We ran r2SCAN on Zr₃TaC₄ (Pm3̄m) and found that its bulk modulus is 257 GPa.
When electrons in Ba2ZnWO6 (Fm-3m) is calculated with r²SCAN+SOC, the largest ratio of power factor to scattering time at room temperature is 17 ×10¹⁰ W/(m K² s), the largest ratio of power factor to scattering time at 600 K is 30 ×10¹⁰ W/(m K² s) and the largest ratio of power factor to scattering time at 900 K is 32 ×10¹⁰ W/(m K² s).
We ran PBEsol on Rb₃LuBr₄Cl₂ (P1̄) and found that its static dielectric constant is 6.5.
We ran r2SCAN on Ag₅BiS₅ (C2/m) and found that its elastic stiffness C44 is 14.2 GPa, its elastic stiffness C55 is 18.8 GPa, its elastic stiffness C66 is 15.3 GPa, its elastic stiffness C15 is 0.8 GPa, its elastic stiffness C25 is 4.6 GPa and its elastic stiffness C35 is 11.5 GPa.